Simulation summary

GdPt2 (Fd-3m, #227) by DFT (r2SCAN) -> states at Fermi level with spin-orbit coupling 0.43 per eV per atom
LuAgPb (P-62m, #189) by DFT (r2SCAN) -> states at Fermi level with spin-orbit coupling 0.12 per eV per atom
ScPtIn (P-62m, #189) by DFT (r2SCAN) -> states at Fermi level with spin-orbit coupling 0.66 per eV per atom
FeIr4Zn2Ge (P4/mmm) by DFT (r2SCAN) -> states at Fermi level with spin-orbit coupling 0.19 per eV per atom
Sc4Pt2Ga (R-3m, #166) by DFT (r2SCAN) -> states at Fermi level with spin-orbit coupling 0.64 per eV per atom
Sc2Ir5GaSi2 (P4/mbm, #127) by DFT (r2SCAN) -> states at Fermi level with spin-orbit coupling 0.26 per eV per atom
U2Co3Si5 (Ibam) by DFT (r2SCAN) -> states at Fermi level with spin-orbit coupling 0.39 per eV per atom
Hf2NbSb (P4/mmm, #123) by DFT (r2SCAN) -> states at Fermi level with spin-orbit coupling 0.59 per eV per atom
EuFeOsP2 (I-4m2, #119) by DFT (r2SCAN) -> states at Fermi level with spin-orbit coupling 0.54 per eV per atom
YTh2P3 (Immm, #71) by DFT (r2SCAN) -> states at Fermi level with spin-orbit coupling 0.44 per eV per atom
La5Au2Zn (I4/mcm) by DFT (r2SCAN) -> states at Fermi level with spin-orbit coupling 0.96 per eV per atom
Hf6IrGa2 (P-62m, #189) by DFT (r2SCAN) -> states at Fermi level with spin-orbit coupling 0.95 per eV per atom
Sc2Hf3Si4 (P21/c, #14) by DFT (r2SCAN) -> states at Fermi level with spin-orbit coupling 0.59 per eV per atom, cohesive energy with spin-orbit coupling 5.81 eV/atom
Ca2Pt3AuAl4 (P-4m2) by DFT (r2SCAN) -> states at Fermi level with spin-orbit coupling 0.50 per eV per atom
ScTaNi4Al2 (P4/mmm, #123) by DFT (r2SCAN) -> states at Fermi level with spin-orbit coupling 0.63 per eV per atom, cohesive energy with spin-orbit coupling 5.19 eV/atom
Ta2Pd4Pt (C2/m) by DFT (r2SCAN) -> states at Fermi level with spin-orbit coupling 0.50 per eV per atom
Zr4CuAu (P4/mmm) by DFT (r2SCAN) -> states at Fermi level with spin-orbit coupling 0.60 per eV per atom
Ni2IrGa (F-43m, #216) by DFT (r2SCAN) -> states at Fermi level with spin-orbit coupling 1.22 per eV per atom
Mn2Sn (P63/mmc, #194) by DFT (r2SCAN) -> states at Fermi level with spin-orbit coupling 0.51 per eV per atom
Ta4Rh (I4/m) by DFT (r2SCAN) -> states at Fermi level with spin-orbit coupling 0.63 per eV per atom, cohesive energy with spin-orbit coupling 7.31 eV/atom
NiAu2Ga2 (P21/m, #11) by DFT (r2SCAN) -> states at Fermi level with spin-orbit coupling 0.35 per eV per atom
Rh5Ir6Zn (Immm, #71) by DFT (r2SCAN) -> states at Fermi level with spin-orbit coupling 1.09 per eV per atom, cohesive energy with spin-orbit coupling 5.55 eV/atom
NiPt2In4 (R-3m, #166) by DFT (r2SCAN) -> states at Fermi level with spin-orbit coupling 0.53 per eV per atom
Zr4TaZn3 (P4/mmm) by DFT (r2SCAN) -> states at Fermi level with spin-orbit coupling 0.68 per eV per atom, cohesive energy with spin-orbit coupling 4.48 eV/atom
Ni2Pt5B4 (C2/m, #12) by DFT (r2SCAN) -> states at Fermi level with spin-orbit coupling 0.33 per eV per atom, cohesive energy with spin-orbit coupling 5.60 eV/atom
NbIrAuZn (P4mm, #99) by DFT (r2SCAN) -> states at Fermi level with spin-orbit coupling 0.43 per eV per atom
TaNb2W2Mo4 (C2/m, #12) by DFT (r2SCAN) -> states at Fermi level with spin-orbit coupling 0.47 per eV per atom
Y2Pd4SnGe3 (P-4m2) by DFT (r2SCAN) -> states at Fermi level with spin-orbit coupling 0.52 per eV per atom
Pd2Ag4Au3 (C2/m) by DFT (r2SCAN) -> states at Fermi level with spin-orbit coupling 0.28 per eV per atom
Zr2Pd3Au (P4mm) by DFT (r2SCAN) -> states at Fermi level with spin-orbit coupling 0.30 per eV per atom
Sn3AsSCl (P21/m, #11) by r²SCAN+rVV10 -> states at Fermi level with spin-orbit coupling 0.007 per eV per atom
AgMnTeO6 (P-31c, #163) by DFT (r2SCAN) -> states at Fermi level with spin-orbit coupling 0.29 per eV per atom